Task: estimate the r²SCAN result for Cd4ZnS4Se [R3m] (+2.4% biaxial strain in the (0001) plane).
Answer: strain energy per atom 8.991 meV atom⁻¹ and mean biaxial stress (tension positive) 2.373 GPa

Task: estimate the r²SCAN result for pyrite-type SiN2 (ε = +1.5% along [110], all other strain components zero).
Answer: strain energy per atom 4.288 meV atom⁻¹ and stress along the uniaxial loading direction (positive for tension) 12.36 GPa

Task: estimate the GGA-PBEsol result for MgGa2GeN4 [I-42m] (-1.5% uniaxial strain along [001], other dimensions held).
Answer: strain energy per atom 1.970 meV atom⁻¹ and stress along the uniaxial loading direction (positive for tension) -3.452 GPa

Q: What does rVV10 give for Na2H11PO8 [Pmn2_1, No. 31] (-1.5% uniaxial strain parallel to [100])?
A: The strain energy per atom is 0.296 meV atom⁻¹ and the stress along the uniaxial loading direction (positive for tension) is -0.659 GPa.

Q: What does PET-OMat-S (machine-learned potential) give for monoclinic wolframite-type CuWO4 [P2/c] (+1% biaxial strain in the (010) plane) (remark: not the ground state)?
A: The strain energy per atom is 1.256 meV atom⁻¹ and the mean biaxial stress (tension positive) is 1.766 GPa.

Task: estimate the SevenNet-0 (machine-learned potential) result for KTaO3 [Pm-3m] (+1.8% shear strain between [001] and [110]).
Answer: strain energy per atom 1.163 meV atom⁻¹ and τ 1.589 GPa

Task: estimate the r2SCAN+D4 result for Cd2Zn3S2Se3 [Imm2, No. 44] (+1.5% equibiaxial strain in (001)).
Answer: strain energy per atom 2.093 meV atom⁻¹ and mean biaxial stress (tension positive) 0.943 GPa

Task: estimate the GGA-PBEsol result for SnSiGe2 [Pmm2, No. 25] (-2.4% uniaxial strain parallel to [100]).
Answer: strain energy per atom 4.870 meV atom⁻¹ and stress along the uniaxial loading direction (positive for tension) -2.686 GPa

Q: What does rev-vdW-DF2 give for Ge2Sb4SeTe7 [Pm, No. 6] (+3.38% shear deformation between [010] and [001])?
A: The strain energy per atom is 2.446 meV atom⁻¹ and the τ is 0.736 GPa.

Q: What does rVV10 give for C5H9NO6S [P-1] (+1.5% uniaxial strain along [001])?
A: The strain energy per atom is 0.188 meV atom⁻¹ and the stress along the uniaxial loading direction (positive for tension) is 0.395 GPa.

Q: What does rigid-ion Morse (force field) give for MgZnO2 [Pmmn, No. 59] (+1% equibiaxial strain in (100))?
A: The strain energy per atom is 2.049 meV atom⁻¹ and the mean biaxial stress (tension positive) is 3.482 GPa.

Task: estimate the GGA-PBEsol result for Rb2TlI3 [Immm, No. 71] (+1.5% biaxial strain in (001), no Poisson relaxation).
Answer: strain energy per atom 1.779 meV atom⁻¹ and mean biaxial stress (tension positive) 0.412 GPa

Task: estimate the SCAN+rVV10 result for Ga2At3 [I4_1/amd, No. 141] (+0.75% equibiaxial strain in (110)).
Answer: strain energy per atom 0.082 meV atom⁻¹ and mean biaxial stress (tension positive) 0.231 GPa

Q: What does EAM (force field) give for Fe3Co4Pd [Pm, No. 6] (-1.5% equibiaxial strain in (001))?
A: The strain energy per atom is 2.025 meV atom⁻¹ and the mean biaxial stress (tension positive) is -1.779 GPa.

Task: estimate the MACE-MPA-0 (machine-learned potential) result for Ti3In [I4/mmm] (+2% uniaxial strain along [001], other dimensions held).
Answer: strain energy per atom 3.503 meV atom⁻¹ and stress along the uniaxial loading direction (positive for tension) 3.068 GPa

Q: What does PET-OMat-S (machine-learned potential) give for UCo4Sn [F-43m, No. 216] (+1.5% uniaxial strain parallel to [111])?
A: The strain energy per atom is 1.493 meV atom⁻¹ and the stress along the uniaxial loading direction (positive for tension) is 2.291 GPa.

Task: estimate the Tersoff (force field) result for α-cristobalite SiO2 [P4_12_12, No. 92] (+2% biaxial strain in (110), no Poisson relaxation).
Answer: strain energy per atom 3.818 meV atom⁻¹ and mean biaxial stress (tension positive) 2.024 GPa

Task: estimate the PET-OMAD-S+D3(BJ) (machine-learned potential) result for HgGaBr4 [P-1, No. 2] (+4.5% biaxial strain in (001), no Poisson relaxation).
Answer: strain energy per atom 9.174 meV atom⁻¹ and mean biaxial stress (tension positive) 0.928 GPa

Task: estimate the SevenNet-0 (machine-learned potential) result for Zr8Co2N [C2/m] (-1.2% uniaxial strain along [010]).
Answer: strain energy per atom 0.593 meV atom⁻¹ and stress along the uniaxial loading direction (positive for tension) -0.841 GPa

Task: estimate the PET-MAD-S 1.6 (machine-learned potential) result for ZrTi2VC4 [C2/m] (-1.2% biaxial strain in the (001) plane).
Answer: strain energy per atom 5.074 meV atom⁻¹ and mean biaxial stress (tension positive) -6.524 GPa

Q: What does GGA-PBEsol give for LiMgIr4Sn4 [Pmm2, No. 25] (-1.5% equibiaxial strain in (001)) (remark: doubtful)?
A: The strain energy per atom is 4.247 meV atom⁻¹.

Q: What does Tersoff (force field) give for GeSi7 [Pmm2, No. 25] (+2% uniaxial strain parallel to [001])?
A: The strain energy per atom is 2.393 meV atom⁻¹ and the stress along the uniaxial loading direction (positive for tension) is 1.908 GPa.

Q: What does SevenNet-l3i5 (machine-learned potential) give for HfZrSi2 [P4/mmm, No. 123] (+1% uniaxial strain parallel to [100])?
A: The strain energy per atom is 0.295 meV atom⁻¹ and the stress along the uniaxial loading direction (positive for tension) is 0.488 GPa.

Q: What does CHGNet 0.3.0+D3(BJ) (machine-learned potential) give for W2Mo2S2Te5Se [Cm] (+3% biaxial strain in the (001) plane)?
A: The strain energy per atom is 12.84 meV atom⁻¹ and the mean biaxial stress (tension positive) is 2.577 GPa.

Q: What does PET-OMat-S (machine-learned potential) give for LaYAl2O6 [Imm2, No. 44] (-0.8% uniaxial strain parallel to [100])?
A: The strain energy per atom is 0.689 meV atom⁻¹ and the stress along the uniaxial loading direction (positive for tension) is -2.542 GPa.

Q: What does GGA-PBEsol give for SrRu2O6 [P-31m] (-1.6% biaxial strain in the (10-10) plane)?
A: The strain energy per atom is 2.568 meV atom⁻¹ and the mean biaxial stress (tension positive) is -1.959 GPa.

Q: What does MACE-MPA-0 (machine-learned potential) give for Ta4AlW5 [P4/mmm, No. 123] (-1.2% equibiaxial strain in (100))?
A: The strain energy per atom is 6.480 meV atom⁻¹ and the mean biaxial stress (tension positive) is -5.269 GPa.

Task: estimate the MACE-MPA-0 (machine-learned potential) result for Ti4PtNiAl6 [Imm2, No. 44] (+0.5% equibiaxial strain in (001)).
Answer: strain energy per atom 0.392 meV atom⁻¹ and mean biaxial stress (tension positive) 0.816 GPa

Task: estimate the PET-OMat-S (machine-learned potential) result for ScInAl2N4 [P-4m2, No. 115] (+2.4% equibiaxial strain in (001)).
Answer: strain energy per atom 8.447 meV atom⁻¹ and mean biaxial stress (tension positive) 4.258 GPa

Q: What does GFN1-xTB (tight binding) give for Ga3AlN4 [P-43m] (+2.4% biaxial strain in the (001) plane)?
A: The strain energy per atom is 6.547 meV atom⁻¹ and the mean biaxial stress (tension positive) is 3.330 GPa.

Q: What does CHGNet 0.3.0 (machine-learned potential) give for FeSi5 [I4/mcm] (-1% biaxial strain in the (001) plane)?
A: The strain energy per atom is 1.252 meV atom⁻¹ and the mean biaxial stress (tension positive) is -1.407 GPa.

Task: estimate the r²SCAN result for In5GaP6 [P3m1] (-2% biaxial strain in the (0001) plane).
Answer: strain energy per atom 10.14 meV atom⁻¹ and mean biaxial stress (tension positive) -3.277 GPa